According to HSE06, S₄Se₄U₃Zr (space group Pm) (remark: doubtful: it includes the strain energy of another functional's geometry) has a ΔE_mix vs. Pnma USSe and Pnma ZrSSe of 9.391 meV per atom.